Calculated properties

F<sub>7</sub>NbSn (space group P2<sub>1</sub>/m) | r2SCAN+rVV10 (remark: has imaginary modes) | largest imaginary phonon frequency: -44 cm^-1 | frequency of the highest phonon mode: 712 cm^-1 | highest longitudinal-optic mode frequency at the Brillouin zone centre: 712 cm^-1
Ag<sub>2</sub>O<sub>5</sub>S<sub>2</sub>Sc<sub>2</sub>Sr<sub>3</sub> (space group I4/mmm) | DFT (r2SCAN) (remark: has imaginary modes) | largest imaginary phonon frequency: -65 cm^-1 | frequency of the highest phonon mode: 813 cm^-1 | highest longitudinal-optic mode frequency at the Brillouin zone centre: 813 cm^-1
PdZr (space group Cmcm) | DFT (r2SCAN) (remark: has imaginary modes) | largest imaginary phonon frequency: -17 cm^-1 | frequency of the highest phonon mode: 208 cm^-1
Ba3Bi2MgO9 (space group P-3m1) | DFT (r2SCAN) (remark: has imaginary modes) | largest imaginary phonon frequency: -73 cm^-1
AsCuIrO<sub>6</sub> (space group P-31c) | DFT (r2SCAN) (remark: has imaginary modes) | largest imaginary phonon frequency: -60 cm^-1
O<sub>8</sub>Ti<sub>3</sub>Zn<sub>2</sub> (space group C2/m) | DFT (r2SCAN) (remark: has imaginary modes) | largest imaginary phonon frequency: -34 cm^-1 | frequency of the highest phonon mode: 750 cm^-1 | highest longitudinal-optic mode frequency at the Brillouin zone centre: 750 cm^-1
CaSO<sub>4</sub>·2H<sub>2</sub>O gypsum | r2SCAN+rVV10 (remark: has imaginary modes) | largest imaginary phonon frequency: -103 cm^-1 | frequency of the highest phonon mode: 3716 cm^-1 | highest longitudinal-optic mode frequency at the Brillouin zone centre: 3716 cm^-1
ordered Na<sub>0.5</sub>Li<sub>0.5</sub>YF<sub>4</sub> (space group Cmcm) | DFT (r2SCAN) (remark: has imaginary modes) | largest imaginary phonon frequency: -54 cm^-1 | frequency of the highest phonon mode: 585 cm^-1 | highest longitudinal-optic mode frequency at the Brillouin zone centre: 585 cm^-1
Sr4ZrTi3O12 (space group Pmmm) | DFT (r2SCAN) (remark: has imaginary modes) | largest imaginary phonon frequency: -199 cm^-1 | frequency of the highest phonon mode: 932 cm^-1